DFT results

compound	symmetry	theory	result
Y₂PSe	R3̄m	r2SCAN	mean Bader charge (Y) 1.79 e; mean Bader charge (P) -2.06 e; mean Bader charge (Se) -1.51 e
Ca₈MgAu₂	C2/m	r2SCAN	mean Bader charge (Ca) 1.13 e; mean Bader charge (Mg) -2.63 e; mean Bader charge (Au) -3.21 e